Calculated properties

TmTe (space group Fm-3m), element: Te by r2SCAN+rVV10, harmonic → min ω_opt(Γ) (r2SCAN, < 0 if imaginary) 153 1/cm, ω_max(Γ) (r2SCAN, no LO-TO splitting) 153 1/cm, minimum r2SCAN phonon frequency at cell-doubling zone-boundary points (negative if imaginary) -21 1/cm, max. imag. phonon freq. (r2SCAN, listed as negative, 0 if none) -21 1/cm, maximum phonon frequency (r2SCAN) 158 1/cm [lab value: zone-centre TO phonon = 115 cm⁻¹ (IR reflectivity)]
β-Zn2P2O7 (space group C2/m) by r2SCAN, harmonic → min ω_opt(Γ) (r2SCAN, < 0 if imaginary) 78 1/cm, ω_max(Γ) (r2SCAN, no LO-TO splitting) 1121 1/cm, minimum r2SCAN phonon frequency at cell-doubling zone-boundary points (negative if imaginary) -59 1/cm, max. imag. phonon freq. (r2SCAN, listed as negative, 0 if none) -59 1/cm, maximum phonon frequency (r2SCAN) 1223 1/cm
LiAsN2 (space group I-42d) by r2SCAN, harmonic → min ω_opt(Γ) (r2SCAN, < 0 if imaginary) 297 1/cm, ω_max(Γ) (r2SCAN, no LO-TO splitting) 850 1/cm, minimum r2SCAN phonon frequency at cell-doubling zone-boundary points (negative if imaginary) 102 1/cm, max. imag. phonon freq. (r2SCAN, listed as negative, 0 if none) 0 1/cm, maximum phonon frequency (r2SCAN) 909 1/cm, ⟨ω_ph⟩ (r2SCAN) 464 1/cm